orthorhombic Sr$_3$Au$_4$Al$_4$ intermetallic in Immm, #71 / r²SCAN / real relative permittivity (n² − k²) at 633 nm: -4.2 / dielectric loss factor ε″ at 633 nm wavelength: 13
monoclinic La$_2$Cu$_7$Ga$_3$ intermetallic in P2/m, #10 / r²SCAN / real relative permittivity (n² − k²) at 633 nm: -6.6 / dielectric loss factor ε″ at 633 nm wavelength: 13